Computed values

Task: estimate the HSE06 + SOC result for electrons in the conduction band of orthorhombic WP2.
Answer: Seebeck coefficient (1e+18 cm⁻³ doping, 900 K) 1 μV/K, Seebeck coefficient (1e+19 cm⁻³ doping, 900 K) 1 μV/K, Seebeck coefficient (1e+20 cm⁻³ doping, 900 K) 0 μV/K and Seebeck coefficient (1e+21 cm⁻³ doping, 900 K) -12 μV/K

Task: estimate the r2SCAN result for Cu2Ba6N [P21/c].
Answer: mean Bader basin volume V_Bader of Ba 40.1 Å^3, mean Bader basin volume V_Bader of Cu 47.1 Å^3 and mean Bader basin volume V_Bader of N 19.9 Å^3

Q: What does r2SCAN+rVV10 give for Si(100) (Fd-3m)/BaI2(100) (Pnma)?
A: The work per unit area to separate the interface into two free surfaces is 0.77 J m-2, the shortest nearest-neighbor distance across the interface is 2.67 Å and the interface dipole (ID) is 0.62 eV.

Q: What does HSE06 + SOC give for valence-band holes in KBPO4F [Cc] (remark: The holes are so heavy that they may hop rather than move in bands, which the calculation assumes)?
A: The Seebeck coefficient (1e+18 cm⁻³ doping, 600 K) is 863 μV/K, the Seebeck coefficient (1e+19 cm⁻³ doping, 600 K) is 664 μV/K, the Seebeck coefficient (1e+20 cm⁻³ doping, 600 K) is 466 μV/K and the Seebeck coefficient (1e+21 cm⁻³ doping, 600 K) is 266 μV/K.

Task: estimate the r2SCAN + SOC result for V2Cr2GaS8 [Imm2].
Answer: total spin magnetisation (μ₀M_spin) 0.44 T

Q: What does r2SCAN give for LaK3Sb2O6 [P-3m1]?
A: The avg. Bader charge (K) is 0.84 e, the avg. Bader charge (La) is 2.18 e, the avg. Bader charge (Sb) is 1.72 e and the avg. Bader charge (O) is -1.36 e.

Task: estimate the r2SCAN result for RhCrTa2 [P4/mmm].
Answer: mean Bader basin volume V_Bader of Ta 14.9 Å^3, mean Bader basin volume V_Bader of Cr 12.6 Å^3 and mean Bader basin volume V_Bader of Rh 18.4 Å^3

Task: estimate the r2SCAN result for silicon incorporated on the hafnium sublattice adjacent to titanium incorporated on the hafnium sublattice in HfO2 [Pca21].
Answer: binding energy (energy cost of separating the pair) for (Si_Hf-Ti_Hf)^{+} from Si_Hf^{+} + Ti_Hf^{0} 0.34 eV, binding energy (energy cost of separating the pair) for (Si_Hf-Ti_Hf)^{0} from Si_Hf^{0} + Ti_Hf^{0} 0.43 eV, binding energy (energy cost of separating the pair) for (Si_Hf-Ti_Hf)^{-} from Si_Hf^{0} + Ti_Hf^{-} 0.30 eV, binding energy (energy cost of separating the pair) for (Si_Hf-Ti_Hf)^{2-} from Si_Hf^{-} + Ti_Hf^{-} 0.11 eV and binding energy (energy cost of separating the pair) for (Si_Hf-Ti_Hf)^{3-} from Si_Hf^{2-} + Ti_Hf^{-} 0.10 eV

Task: estimate the r2SCAN result for Sn2Ge3Se2Te3 [Imm2] (+3% uniaxial strain along [001]).
Answer: average volume per atom 28.8 Å³/atom

Q: What does r2SCAN+rVV10 with the gap of G₀W₀@r2SCAN, with independent particles give for Bi2OF4 [C2/c] (gap: G0W0, wavelength: 193, period: 100, width: 30, height: 150)?
A: The film RI at 193 nm is 2.49 and the imaginary part of the film's refractive index at 193 nm is 0.00.

Task: estimate the PBEsol result for delta-WC.
Answer: unit-cell edge length a 2.899 Å, length of lattice vector c 2.828 Å, volumetric mass density 15.81 g/cm³ and average nearest-neighbor distance 2.191 Å
Measurements on it find a = 2.916, c = 2.844 Å (hexagonal) and a density of 15.7 g/cm³ (simple hexagonal).

Task: estimate the r2SCAN+U result for RhFeSrO6 [P312].
Answer: electron DOS effective mass 13 m_0, effective density of states at the conduction band edge at 300 K 1.2e+21 per cm³, ΔE to next CB (same spin) 0.15 eV, effective mass of holes 12 m_0, hole density-of-states effective mass 11 m_0 and effective density of states at the valence band edge at 300 K 9.2e+20 per cm³

Task: estimate the r2SCAN result for WV5Si2 [P-4m2].
Answer: elastic modulus c11 378 GPa, elastic modulus c12 143 GPa, elastic modulus c13 142 GPa, elastic modulus c33 390 GPa, elastic modulus c44 104 GPa and elastic modulus c66 97.2 GPa

Task: estimate the r2SCAN+rVV10 result for PrO(NO3) [Aem2].
Answer: nearest-neighbour bond length d(N–O) 1.20 Å and nearest-neighbour bond length d(Pr–O) 2.35 Å

Task: estimate the HSE06 result for TaRuP [Pnma].
Answer: calculated E_g 0.00 eV

Task: estimate the r2SCAN result for RhCuSr2O6 [I4/m].
Answer: molecular-field ordering temperature 522 K and magnon bandwidth 307 meV

Task: estimate the r2SCAN+rVV10 result for C12H13ClN2O4 [P-1].
Answer: nitrogen 2p occupation number per atom 3.3, centre of gravity of the occupied N 2p states with respect to the top of the valence band -5.64 eV, chlorine 3p occupation number per atom 5.6 and centre of gravity of the occupied Cl 3p states with respect to the top of the valence band -2.27 eV

Task: estimate the HSE06 result for Ca(N3)2·2H2O [P21/c].
Answer: calculated smallest direct band-gap energy E_g,dir 5.68 eV and calculated band gap in the presence of spin-orbit coupling 5.62 eV

Task: estimate the r2SCAN result for SnPt9Ti2 [P4/mmm].
Answer: bulk modulus B_0 241 GPa

Task: estimate the r2SCAN result for PtLiSb2 [P-3m1].
Answer: volumetric mass density 8.59 g/cm³, formation energy with respect to competing phases 32 meV per atom, E_coh 3.67 eV atom⁻¹ and electronic density of states at the Fermi level N(E_F) 0.28 per eV per atom

Task: estimate the SCAN result for SnCd3S3Te [Amm2].
Answer: density of states N(E) averaged over approximately E_F ± 0.2 eV 0.111 states/eV per atom

Q: What does r2SCAN give for SnGaHf [Cmcm]?
A: The average volume per atom is 20.1 Å³/atom.

Task: estimate the r2SCAN result for PbAg2K3F9 [P-3m1].
Answer: V_zz at the Ag nucleus -0.83 ×10²¹ V/m², quadrupole asymmetry parameter for silver 0.00, V_zz at the Pb nucleus -9.30 ×10²¹ V/m² and quadrupole asymmetry parameter for lead 0.00

Q: What does r2SCAN give for MgSnF6 [R-3]?
A: The wavenumber ν̃ of the most intense IR line is 583 cm⁻¹, the I_IR of the strongest band is 665 km/mol, the sum of IR intensities is 1950 km/mol and the wavenumber of the highest-lying longitudinal polar phonon is 667 cm⁻¹.

Task: estimate the LC-ωPBE result for BaCN2 [R-3m] (-0.5% biaxial strain parallel to (0001)).
Answer: calculated minimum direct band gap 10.35 eV

Q: What does r2SCAN with HSE06 band edges give for N on Se's site in AgScSe2 [P-3m1] (in the growth that favours it most)?
A: The formation energy with the Fermi level at midgap is 1.79 eV.

Q: What does r2SCAN give for Al4Ga5Zn [C2/m]?
A: The absorption cross section per particle volume (C_abs/V) for a small sphere immersed in water, 400 to 700 nm is 4.3 μm²/μm³ and the absorption cross section per particle volume (C_abs/V) for a small sphere immersed in water, 700 to 1350 nm is 1.6 μm²/μm³.

Q: What does r2SCAN with HSE06 band edges give for N on S's site in Sm2Ti2O5S2 [I4/mmm] (remark: further charges may be stable)?
A: The full width at half maximum of the emission band at 300 K for electron capture at charge 0 is 0.57 eV.

Task: estimate the r2SCAN result for the (10-12) surface of LaMg2ZnP3 [P63/mmc] (ending in half a plane of P over Mg, from the bulk band edges).
Answer: E_vac − E_CBM 3.92 eV

Q: What does r2SCAN give for Al2SiO (101) [I-42d] (terminated by a half layer of Al over O)?
A: The E_vac − E_F is 4.10 eV.

Q: What does PBEsol give for Ta2MgC [R3m]?
A: The density of states N(E) averaged over approximately E_F ± 0.2 eV is 0.394 states/eV per atom, the mean Fermi speed is 2.955 10⁵ m/s, the Voigt–Reuss–Hill shear modulus is 85.62 GPa, the VRH Young's modulus is 215.7 GPa, the elastic stiffness c11 is 295.0 GPa and the elastic stiffness c12 is 133.1 GPa.

Task: estimate the r2SCAN result for CdBaP2O7 [P-1].
Answer: max. phonon frequency 1224 cm⁻¹, frequency of the highest longitudinal optical (LO) mode at the Γ point 1224 cm⁻¹, phonon band centre 454 cm⁻¹, first-moment Debye temperature 871 K, largest gap in the phonon spectrum 161 cm⁻¹ and E_ZPE 84.5 meV per atom